First-principles data

Na5PS in P4/mmm by DFT (PBEsol) -> lowest optical phonon frequency at Γ (imaginary shown as negative) 85.18 cm-1
thulium contact to zinc sulfide (110) by DFT (r2SCAN) -> specific interface energy γ_i -2.99 J/m2
CsSnGaF₆ in P1, -1.2% [001] uniaxial strain by CAM-B3LYP (remark: doubtful: this method may have relaxed the cell to another structure than the given one) -> calculated lowest direct band-gap energy E_dir 9.145 eV
Sc3Ni2Si3 in Cmcm by DFT (r2SCAN) -> vibrational free energy F_vib at T = 50 K 44 meV/atom, vibrational free energy F_vib at T = 100 K 42 meV/atom, vibrational free energy F_vib at T = 200 K 30 meV/atom, vibrational free energy F_vib at T = 298 K 8 meV/atom, vibrational free energy F_vib at T = 600 K -99 meV/atom, vibrational free energy F_vib at T = 1000 K -299 meV/atom
D023 Pd₃Tl by DFT (r2SCAN) -> DOS at the Fermi level (SOC included) 0.20 per eV per atom
RhIn3 in P42/mnm, at 6 GPa by PET-OMat-S (machine-learned potential) -> atomic volume 21 Å³ per atom
Tb₄RhCd in F-43m by DFT (r2SCAN) -> Tb 5d PDOS at E_F (states/eV/Tb atom) 0.83, Rh 4d PDOS at E_F (states/eV/Rh atom) 0.15, Cd 4d PDOS at E_F (states/eV/Cd atom) 0.014
Sr₃Al₂O₆ in I4/mmm, CB electrons by HSE06 + spin-orbit coupling -> Seebeck coefficient at 900 K and a carrier concentration of 1e+18 cm⁻³ -624 μV K⁻¹, Seebeck coefficient at 900 K and a carrier concentration of 1e+19 cm⁻³ -428 μV K⁻¹, Seebeck coefficient at 900 K and a carrier concentration of 1e+20 cm⁻³ -243 μV K⁻¹, Seebeck coefficient at 900 K and a carrier concentration of 1e+21 cm⁻³ -98 μV K⁻¹
La2Cu4GaGe3 in P-4m2 by DFT (r2SCAN) -> Ga 4s electron count per atom (filled states) 1.3, E_F-referenced center of mass of the occupied Ga 4s partial DOS -6.29 eV, Ga 4p electron count per atom (filled states) 2.3, E_F-referenced center of mass of the occupied Ga 4p partial DOS -3.13 eV, Ge 4s electron count per atom (filled states) 1.4, E_F-referenced center of mass of the occupied Ge 4s partial DOS -8.71 eV
Cs₃AgO₂ in Pnnm by r2SCAN+rVV10 -> effective electron mass in the c direction 0.65 m_e, effective electron mass in the a direction 0.84 m_e, electron effective mass along [010] 3.6 m_e
B–C glass (54 at.% B and 46 at.% C, ρ = 1.868 g/cm³) by r2SCAN+rVV10 (remark: a learned potential made the glass) -> calculated pressure -4.1 GPa
Y2RuSnC in P4/mmm by DFT (r2SCAN) -> ε_2^inter(0.5 eV) 45, ε_2^inter(0.75 eV) 32, ε_2^inter(1 eV) 21, ε_2^inter(1.25 eV) 17, ε_2^inter(1.5 eV) 16, ε_2^inter(2 eV) 17
ordered Sr₃BiSb₀.₅P₀.₅ in P2₁/c by r2SCAN+rVV10 -> atomic volume 39 Å³ per atom
Ge–As–Sb–Te glass (42 at.% Ge, 17 at.% As, 10 at.% Sb and 31 at.% Te) by r2SCAN+rVV10 (remark: a learned potential made the glass; this method failed its lab check; its conductivities tend to be low) -> thermal conductivity at 100 K from Allen-Feldman theory 0.156 W m-1 K-1, thermal conductivity at 150 K from Allen-Feldman theory 0.165 W m-1 K-1, thermal conductivity at 200 K from Allen-Feldman theory 0.168 W m-1 K-1, thermal conductivity at 250 K from Allen-Feldman theory 0.170 W m-1 K-1, thermal conductivity at 400 K from Allen-Feldman theory 0.172 W m-1 K-1, thermal conductivity at 500 K from Allen-Feldman theory 0.173 W m-1 K-1
AuSbO in P-1 by r2SCAN+rVV10 -> volumetric mass density 9.70 g/cm3, formation energy with respect to competing phases 96 meV/atom, crystal binding energy relative to isolated atoms 3.87 eV/atom, Fermi-level density of states 0.13 per eV per atom
CuAlOSe in P4/nmm by DFT (r2SCAN) -> volumetric mass density 5.68 g/cm3, formation energy with respect to competing phases 447 meV/atom, crystal binding energy relative to isolated atoms 4.44 eV/atom, Fermi-level density of states 0.22 per eV per atom
Sr₂Pt₃AuGa₄ in P-4m2 by DFT (r2SCAN) -> nearest-neighbour bond length d(Pt–Ga) 2.51 Å, nearest-neighbour bond length d(Au–Ga) 2.58 Å, nearest-neighbour bond length d(Sr–Pt) 3.37 Å
yavapaiite-type BaSn(PO₄)₂, substitutional fluorine on the oxygen site (F_O), 4i site at (0.31, 0, 0.88) by r2SCAN with HSE06 band edges -> number of unpaired electrons (q = +1) 0.00, number of unpaired electrons (q = 0) 1, number of unpaired electrons (q = -1) 0.00
zirconia(111) [Fm-3m]/cadmium diarsenide (100) [I4₁22] interface by r2SCAN+rVV10 with HSE06 band edges -> valence band offset E_v(ZrO₂) − E_v(CdAs₂) -3.61 eV, conduction band offset E_c(ZrO₂) − E_c(CdAs₂) 0.47 eV
Fddd Sc2S3(001) on Pa-3 MgTe2(110) by r2SCAN+rVV10 with HSE06 band edges -> valence band offset E_v(Sc₂S₃) − E_v(MgTe₂) -1.14 eV, conduction band offset E_c(Sc₂S₃) − E_c(MgTe₂) -0.95 eV
Li4Rh2AlGa in P-4m2 by LAK -> R(589 nm) 67.19 %, refractive index n (λ = 589 nm) 1.724, k at 193 nm 1.139
Nb₃Rh contact to cadmium sulfide (10-10) by DFT (r2SCAN) -> specific interface energy γ_i 0.25 J/m2
B6As in Pmna by DFT (r2SCAN) -> formation energy 0.0 eV/atom
MgAl₂Si₂ in P-3m1 by hybrid DFT (HSE06) -> calculated bandgap 0.0 eV
AcNiSi₃ in I4mm by DFT (r2SCAN) -> density of electronic states at ε_F 0.22 per eV per atom
BAlSiOx glass (B:Al:Si = 34:33:33) by r2SCAN with HSE06's shift (remark: a learned potential made the glass) -> calculated band gap energy by the Tauc method 6.878 eV, n(633 nm) 1.519
P4/mmm MnIr(110) on Fm-3m Co2FeAl(111) by r2SCAN+rVV10 -> ideal work of separation 4.24 J/m2, shortest film–substrate distance 2.26 Å, Φ(MnIr) − Φ(Co₂FeAl) 0.857 eV
cubic In₂O₃, magnesium–fluorine complex (Mg_In–Fᵢ) by hybrid DFT (HSE06) (remark: Mg_In–F_i can rearrange into a lower defect; shallow levels aren't counted) -> minimum stable charge -2 e
ordered PdGa₀.₇₅Al₀.₂₅ in R3 by DFT (r2SCAN) -> density of electronic states at ε_F 0.26 per eV per atom
RbNaMnCl₄ in P2₁/m by r2SCAN + spin-orbit coupling -> magnetocrystalline anisotropy constant 0.025 MJ/m³, MCA energy 0.030 meV per magnetic atom
Tm₂Te₄O₁₁ in C2/c, (201) slab by DFT (r2SCAN) -> E_surf 0.5 J/m2
YGa₅Al in P4/mmm by DFT (r2SCAN) (remark: metallic, and in good metals electrons carry most of the heat) -> Pugh's ductility index (B/G) 2.64, longitudinal sound velocity 4.23 km s⁻¹, transverse wave speed c_T 2.12 km s⁻¹, average speed of sound 2.38 km s⁻¹, Debye temp. 264 K, minimum phonon thermal conductivity 0.65 W m-1 K-1